Calculated properties

SrV2O6 (No. 12), biaxially strained by +2.4% in the (010) plane, cell otherwise fixed
functional: DFT-r2SCAN
minimum optical phonon frequency ω_min at the Γ point (imaginary modes negative): 74.79 cm^-1
average ε∞: 4.245
n∞ (orientational average): 2.060

Pb2SeTe (R-3m), +1.5% biaxial strain in the (0001) plane
functional: DFT-PBEsol
minimum optical phonon frequency ω_min at the Γ point (imaginary modes negative): 30.23 cm^-1

Pb3GeSi10 (R3m)
functional: MACE-MPA-0 (machine-learned potential)
minimum optical phonon frequency ω_min at the Γ point (imaginary modes negative): 16.38 cm^-1

Ca3BAsO3 (No. 194)
functional: DFT-PBEsol
minimum optical phonon frequency ω_min at the Γ point (imaginary modes negative): 78.87 cm^-1
average ε∞: 5.311
mean phonon thermal conductivity κph at a temperature of 300 K: 2.707 W/(m·K)
phonon thermal conductivity perpendicular to the c-axis at 300 K: 2.583 W/(m·K)
c-axis phonon thermal conductivity κph at T = 300 K: 2.957 W/(m·K)
orientation-averaged phonon thermal conductivity at 300 K for isotopically pure material: 2.745 W/(m·K)

BePbPSb (Cc)
functional: DFT-HSE06
minimum optical phonon frequency ω_min at the Γ point (imaginary modes negative): 56.53 cm^-1

BaB2GeO6 (No. 148)
functional: r2SCAN+D3(BJ)
minimum optical phonon frequency ω_min at the Γ point (imaginary modes negative): 108.2 cm^-1
average ε∞: 3.102
n∞ (orientational average): 1.761
signed birefringence (nε − nω): -0.092

GePb2Si2C4Sn (P1), -0.5% uniaxial strain along [001]
functional: DFT-PBEsol
minimum optical phonon frequency ω_min at the Γ point (imaginary modes negative): 84.45 cm^-1

YRh2NiB (P4/mmm), +1% uniaxial strain along [100]
functional: DFT-PBEsol
minimum optical phonon frequency ω_min at the Γ point (imaginary modes negative): 86.82 cm^-1

Bi2O2Te (No. 139)
functional: HSE03
minimum optical phonon frequency ω_min at the Γ point (imaginary modes negative): 26.07 cm^-1

TiAuIn (No. 216)
functional: DFT-PBEsol
minimum optical phonon frequency ω_min at the Γ point (imaginary modes negative): 167.4 cm^-1
signed birefringence (nε − nω): 0.000

Co2IrAl3 (No. 123)
functional: DFT-r2SCAN
minimum optical phonon frequency ω_min at the Γ point (imaginary modes negative): 129.8 cm^-1

NbGa (No. 63)
functional: DFT-PBEsol
minimum optical phonon frequency ω_min at the Γ point (imaginary modes negative): 95.70 cm^-1

ZrNi2Cd3 (No. 191)
functional: PET-OMat-S (machine-learned potential)
minimum optical phonon frequency ω_min at the Γ point (imaginary modes negative): -55.40 cm^-1

Ga4PAs2Sb (No. 82)
functional: GFN1-xTB (tight binding)
minimum optical phonon frequency ω_min at the Γ point (imaginary modes negative): 55.28 cm^-1

Ga6Se5S (No. 156), +2.4% [1-100] uniaxial strain
functional: r2SCAN+D3(BJ)
minimum optical phonon frequency ω_min at the Γ point (imaginary modes negative): 15.20 cm^-1

Zr2Ti3Ir (R-3m)
functional: DFT-r2SCAN
minimum optical phonon frequency ω_min at the Γ point (imaginary modes negative): 103.6 cm^-1